Cd2Te3O8 in #15, temperature: 900, bands: hse06, carriers: holes, doping: 19; strained cells' levels (r²SCAN, without spin-orbit coupling); hole deformation potential 1.0 eV